Computed values

1. AlGa4Mg3 (Pmma): r2SCAN meta-GGA ΔE_hull 86 meV/atom, atomisation energy per atom 2.57 eV atom⁻¹, electronic density of states at the Fermi level N(EF) 0.37 per eV per atom, bare linear specific-heat coefficient γb 6.96 mJ/(mol K²), crystal density 4.35 g/cm^3
2. Sn2Ti8W (Immm): r2SCAN meta-GGA ΔE_hull 86 meV/atom, atomisation energy per atom 4.90 eV atom⁻¹, electronic density of states at the Fermi level N(EF) 0.72 per eV per atom, bare linear specific-heat coefficient γb 18.7 mJ/(mol K²), crystal density 6.69 g/cm^3, formation energy with SOC -0.170 eV atom⁻¹
3. Ga3In (P63/mmc): r2SCAN meta-GGA ΔE_hull 150 meV/atom, atomisation energy per atom 2.58 eV atom⁻¹, electronic density of states at the Fermi level N(EF) 0.42 per eV per atom, bare linear specific-heat coefficient γb 3.92 mJ/(mol K²), crystal density 6.63 g/cm^3
4. SmPdTl (P-62m): r2SCAN meta-GGA (remark: 4f levels left out) ΔE_hull 0.0 meV/atom, electronic density of states at the Fermi level N(EF) 0.73 per eV per atom, bare linear specific-heat coefficient γb 5.13 mJ/(mol K²), crystal density 11.15 g/cm^3, formation energy with SOC -0.757 eV atom⁻¹
5. Al6Cu6In (Immm): r2SCAN meta-GGA ΔE_hull 94 meV/atom, atomisation energy per atom 3.77 eV atom⁻¹, electronic density of states at the Fermi level N(EF) 0.35 per eV per atom, bare linear specific-heat coefficient γb 10.8 mJ/(mol K²), crystal density 5.90 g/cm^3
6. MgVPt2 (P4/mmm): r2SCAN meta-GGA ΔE_hull 42 meV/atom, atomisation energy per atom 5.19 eV atom⁻¹, electronic density of states at the Fermi level N(EF) 0.41 per eV per atom, bare linear specific-heat coefficient γb 3.88 mJ/(mol K²), crystal density 12.9 g/cm^3, formation energy with SOC -0.733 eV atom⁻¹
7. CoCr3 (Immm): PBEsol+DMFT electronic heat capacity coefficient 24.776 mJ/(mol K²)
8. Ca2Ge4InPt3 (P-4m2): r2SCAN meta-GGA ΔE_hull 64 meV/atom, atomisation energy per atom 4.62 eV atom⁻¹, electronic density of states at the Fermi level N(EF) 0.38 per eV per atom, bare linear specific-heat coefficient γb 9.0 mJ/(mol K²), crystal density 9.05 g/cm^3, formation energy with SOC -0.697 eV atom⁻¹